* stannite Cu2HgSnSe4 (I-42m, #121), dilute-limit Zn incorporation: r²SCAN (remark: it replaces Hg; with a chemical potential of -0.16 eV for the replaced atom) dissolution energy from the elemental solute -1.20 eV
* B33 TiNi (Cmcm), dilute Al solute: r²SCAN (remark: it replaces Ti; with a chemical potential of -0.27 eV for the replaced atom) dissolution energy from the elemental solute -0.51 eV
* C14 TiFe2, dilute-limit Al incorporation: r²SCAN (remark: it replaces Fe; with a chemical potential of -0.18 eV for the replaced atom) dissolution energy from the elemental solute -0.66 eV
* D03 FeCo3, dilute-limit Al incorporation: r²SCAN (remark: it replaces Co; with a chemical potential of 0.0 eV for the replaced atom) dissolution energy from the elemental solute -1.16 eV
* ε-Fe2N (P-31m), dilute O solute on N's site: r²SCAN (remark: with a chemical potential of -0.26 eV for the replaced atom) dissolution energy from the elemental solute -1.61 eV
* ScSbSe (P4/nmm), dilute Ir solute: r²SCAN (remark: it replaces Sb; with a chemical potential of 0.0 eV for the replaced atom) dissolution energy from the elemental solute 0.05 eV
* orthorhombic NiSi (Pnma, #62), dilute-limit Al incorporation: r²SCAN (remark: it replaces Si; with a chemical potential of -0.31 eV for the replaced atom) dissolution energy from the elemental solute -0.48 eV
* cubic Ti4CN3 (Pm-3m, #221), dilute O substitutional on N: r²SCAN (remark: with a chemical potential of -2.98 eV for the replaced atom) dissolution energy from the elemental solute -4.74 eV
* orthorhombic W2C, dilute-limit Al incorporation: r²SCAN (remark: it replaces W; with a chemical potential of 0.0 eV for the replaced atom) dissolution energy from the elemental solute 0.29 eV
* orthorhombic MnCoSi (Pnma), dilute Ta solute: r²SCAN (remark: it replaces Mn; with a chemical potential of -0.43 eV for the replaced atom) dissolution energy from the elemental solute -0.36 eV
* anti-CdI2-type Ta2C, dilute Ba substitutional on Ta: r²SCAN (remark: with a chemical potential of -0.64 eV for the replaced atom) dissolution energy from the elemental solute 6.96 eV
* L12 FePt3, dilute-limit Ni incorporation: r²SCAN (remark: it replaces Pt; with a chemical potential of -0.27 eV for the replaced atom) dissolution energy from the elemental solute -0.14 eV
* tetragonal Zr3Ge (P42/n, #86), dilute-limit Sb incorporation: r²SCAN (remark: it replaces Ge; with a chemical potential of -2.42 eV for the replaced atom) dissolution energy from the elemental solute -2.23 eV
* cubic Cr3Ge (Pm-3n, #223), dilute-limit Ga incorporation: r²SCAN (remark: it replaces Ge; with a chemical potential of -0.03 eV for the replaced atom) dissolution energy from the elemental solute -0.05 eV
* gamma-TiAl (P4/mmm), dilute Ge solute: r²SCAN (remark: it replaces Al; with a chemical potential of -0.74 eV for the replaced atom) dissolution energy from the elemental solute -0.98 eV
* L12 TiAl3 (Pm-3m, #221), dilute-limit Zr incorporation: r²SCAN (remark: it replaces Ti; with a chemical potential of -1.63 eV for the replaced atom) dissolution energy from the elemental solute -1.89 eV
* cubic Cu7Ag (Fm-3m, #225), dilute-limit Sn incorporation: r²SCAN (remark: it replaces Ag; with a chemical potential of 0.0 eV for the replaced atom) dissolution energy from the elemental solute 0.06 eV
* FeB4 (Pnnm), dilute Nb solute on Fe's site: r²SCAN (remark: with a chemical potential of -0.53 eV for the replaced atom) dissolution energy from the elemental solute 0.39 eV
* orthorhombic Ni2Si (Pnma, #62), dilute-limit Pd incorporation: r²SCAN (remark: it replaces Ni; with a chemical potential of -0.64 eV for the replaced atom) dissolution energy from the elemental solute -0.45 eV
* tetragonal Zr2TaRu5Si2 (P4/mbm, #127), dilute-limit Ba incorporation: r²SCAN (remark: it replaces Zr; with a chemical potential of -1.6 eV for the replaced atom) dissolution energy from the elemental solute 2.51 eV
* Ru, dilute-limit V incorporation: r²SCAN (remark: it replaces Ru) dissolution energy from the elemental solute -0.70 eV, enthalpy of solution at saturation 0.07 eV, change in volume on solute incorporation -0.4 Å³ per solute atom
* tetragonal CaCo2Ge2 (I4/mmm, #139), dilute-limit Pd incorporation: r²SCAN (remark: it replaces Co; with a chemical potential of -0.16 eV for the replaced atom) dissolution energy from the elemental solute -0.76 eV
* L12 Mn3Ge, dilute-limit Ca incorporation: r²SCAN (remark: it replaces Mn; with a chemical potential of -0.05 eV for the replaced atom) dissolution energy from the elemental solute 1.56 eV
* cubic Sc2Co21B6 (Fm-3m, #225), dilute-limit Si incorporation: r²SCAN (remark: it replaces Sc; with a chemical potential of -1.66 eV for the replaced atom) dissolution energy from the elemental solute -1.11 eV